Simulation summary

Formula, Space group, Method, Result
trigonal Sn₄C₃Ge, "P3m1, #156", LDA, volume of the unit cell (Z = 1) 141.6 Å³; volume per atom 17.70 Å³
Ba2AgN, R3m, r2SCAN+rVV10, "volume of the unit cell (hexagonal axes, Z = 3) 338.8 Å³"
hexagonal Y₂ScB₄N, "P6₃/mmc, #194", r2SCAN, volume of the unit cell 190.9 Å³; number of atoms in the cell 16; volume per atom 11.93 Å³
orthorhombic bismuth indium oxide (BiInO₃), "Pnma, #62", HSE06, volume of the unit cell 273.4 Å³; number of atoms in the cell 20